DFT results

According to PBEsol, a neutral germanium vacancy defect in Pd4Ga3Ge (R3, rhombohedral) (32-atom supercell, referenced to the pure elements) has a formation energy E_f of 1.48 eV. According to HSE06, CsTmHgS3 (Cmcm, orthorhombic) (remark: 4f levels left out) has a calculated direct band gap of 3.06 eV and a calculated band gap including spin-orbit coupling of 3.04 eV. At the r2SCAN level, Rb2HfF6 (P-3m1, trigonal) shows a Vzz at the Rb nucleus of -1.43 ×10²¹ V/m², a Rb-site field-gradient asymmetry parameter of 0.00, a Rb NQCC (absolute value) of 4.61 MHz, a highest NQR transition frequency for Rb of 2.31 MHz, a Vzz at the Hf nucleus of 10.7 ×10²¹ V/m² and a Hf-site field-gradient asymmetry parameter of 0.00. According to HSE06, CaSc2O4 (Cmcm, orthorhombic) has an E_f of -3.53 eV atom⁻¹. At the LDA level, a chlorine-for-selenium substitution (site 3 of 7) in InGa7TeSe7 (P3m1, trigonal) (site fraction 1/21) (remark: doubtful) shows a total spin magnetic moment of the cell of 0.000 μB and a largest single-site spin moment (m_max) of 0.000 μB. According to r2SCAN, MnPaPu2O8 (P-1) has a volume of 12.7 Å^3/atom. At the r2SCAN+rVV10 level, Rb2InSnBr5 (Cmc21, orthorhombic) shows a distance to the convex hull of 70 meV per atom, a cohesion energy of 2.99 eV atom⁻¹, a ρ of 4.17 g/cm^3 and an energy of formation including the spin-orbit interaction of -1.300 eV atom⁻¹. At the PET-OMAD-S (machine-learned potential) level, Ba2Ga2O5 (C2/m) shows a wavenumber of the lowest-lying optical phonon at the Brillouin zone centre (negative if imaginary) of 69.09 1/cm, a mean phonon thermal conductivity κph at a temperature of 300 K of 2.202 W/m-K and a directionally averaged lattice thermal conductivity at room temperature without isotope scattering of 2.204 W/m-K. According to HSE06, Yb2O2S (P-3m1) (at 12 GPa) (remark: doubtful) has an average electron effective mass of 0.61 m₀. According to r2SCAN, CrRhNi2 (F222, orthorhombic) ((001) plane strained biaxially by +2.4%, remaining dimensions unchanged) has a calculated E_gap of 0.00 eV. According to vdW-DF-cx, a neutral tellurium vacancy defect (site 2 of 2) in Ta2WSe4Te2 (P3m1, trigonal) (36-atom supercell) (remark: doubtful: the cells may differ in a second way, such as a distortion that only some of them made, so their differences needn't come from the stated change) has an electronic density of states near the Fermi level (within about 0.4 eV) of 0.516 states/eV per atom. At the r2SCAN+U shifted to the HSE06 gap level, Mg2CoF6 (R3, rhombohedral) shows an optical absorption edge at 1 μm⁻¹ (direct transitions only) of 6.38 eV, a calculated excess of the optical onset over the energy gap of 1.11 eV, an optical absorption edge at 10 μm⁻¹ (direct transitions only) of 8.81 eV, a direct contribution to the absorption coefficient at 589 nm of 0.00 per μm and an ideal solar cell efficiency for a 0.5 μm thick absorber with direct absorption only of 0.0 %.